First-principles data

Formula, Space group, System, Method, Result
tetragonal CuGa2Te4, "I-42m, no. 121", -, PET-OMAD-S (machine-learned potential), formation energy -0.21 eV per atom
Y2Co2Cu, Immm, -, GGA-PBEsol, minimum optical phonon frequency ω_min at the Γ point (imaginary modes negative) 117.3 cm^-1
tetragonal ZrSnBi, "P4/nmm, no. 129", -, r²SCAN+rVV10, formation energy -0.45 eV per atom
T2-MgAl2C2, -, at T = 300 K, r²SCAN, "a-axis κph within one 100 nm crystallite 14 W/(m K); lattice thermal conductivity along the b axis within a single 100 nm grain 14 W/(m K); single-grain lattice thermal conductivity κl (c axis, 100 nm grain) 10 W/(m K)"
MnNiAs, F-43m, -, r²SCAN, bulk modulus B 128 GPa
monoclinic YCuSe2, "P2/m, no. 10", "F_Se defect, defect on 2n (0.26, 0.5, 0.17), at its most favourable allowed chemical potentials", r²SCAN with HSE06 band edges, energy of formation for net charge +1 with the electron chemical potential at the VBM 0.77 eV; energy of formation for net charge 0 with the electron chemical potential at the VBM 2.35 eV; energy of formation for net charge -1 with the electron chemical potential at the VBM 4.26 eV
Ba2SiSb6, R-3m, -, r²SCAN, V/N 31.0 Å³ per atom
trigonal TlCaBiI6, "P312, no. 149", -, r²SCAN+rVV10, magnitude of the I quadrupole coupling constant 566 MHz; highest NQR transition frequency for I 160 MHz